First-principles data

crystal & space group & theory & result \\
\hline
ZrNO₄ & C2/m & r2SCAN+rVV10 & unit cell volume (48 atoms) 677.3 Å³ \\
GaZrRu₂ & P4/mmm & DFT-r2SCAN & unit cell volume 61.08 Å³; number of formula units Z 1 \\
Sr2AuIn3 & Cm & r2SCAN+SOC & unit cell volume 335.8 Å³; number of formula units Z 2; volume per atom 27.99 Å³ \\
HfSn2C3 & P3m1 & MS0 & unit cell volume 96.33 Å³; number of formula units Z 1 \\